{"formula": "tetragonal ThSiSe", "sg": "I4/mmm", "case": "+1.5% shear, axes [110] and [001]", "xc": "PBEsol", "mean NN distance [Å]": 2.905, "shortest Si nearest-neighbour distance [Å]": 2.797, "maximum distance from Si to its first-shell neighbors [Å]": 3.046}
{"formula": "Ba2Ca2Zn2AsPBi2", "sg": "Cm", "case": "on the lattice of Ba2Ca2Cd2AsPBi2", "xc": "r²SCAN", "mean NN distance [Å]": 2.911}
{"formula": "rhombohedral Cd4ZnSe5", "sg": "R-3m", "case": "in the Mg4ZnSe5 lattice", "xc": "r²SCAN", "mean NN distance [Å]": 2.707, "average Cd-site bond length (6 nearest neighbors) [Å]": 2.747}
{"formula": "trigonal Sn2Ge3C", "sg": "P3m1", "case": "(11-20) slab, 7.9 Å thick film", "xc": "r²SCAN", "mean NN distance [Å]": 2.277, "slab thickness d between the centres of the outermost atoms [Å]": 7.645, "min. internuclear distance [Å]": 1.870}